First-principles data

r²SCAN run on rhombohedral magnesium aluminum titanium sulfide (Mg2Al3TiS8) in R-3m finished: electron density of states mass = 2.6 m_e, effective density of conduction states at 300 K = 1e+20 per cm³, distance to the next conduction band of its spin = 0.05 eV, hole mass = 19 m_e, hole density of states mass = 11 m_e, effective density of valence states at 300 K = 8.6e+20 per cm³
r²SCAN run on trigonal barium iridium oxide (Ba5Ir2O9) in P321 finished: electron density of states mass = 8.3 m_e, effective density of conduction states at 300 K = 6e+20 per cm³, distance to the next conduction band = 0.09 eV, hole mass = 7.4 m_e, hole density of states mass = 8.9 m_e, effective density of valence states at 300 K = 6.6e+20 per cm³
r2SCAN+U run on tetragonal BaSrNi4V4O16 in I-4c2 finished: electron density of states mass = 10 m_e, effective density of conduction states at 300 K = 7.9e+20 per cm³, distance to the next conduction band of its spin = 0.00 eV, hole mass = 15 m_e, hole density of states mass = 11 m_e, effective density of valence states at 300 K = 9.7e+20 per cm³
r2SCAN+U run on monoclinic bismuth iron titanium oxide (Bi2FeTiO6) in Pm finished: electron density of states mass = 0.40 m_e, effective density of conduction states at 300 K = 6.5e+18 per cm³, distance to the next conduction band of its spin = 0.98 eV, hole mass = 21 m_e, hole density of states mass = 17 m_e, effective density of valence states at 300 K = 1.8e+21 per cm³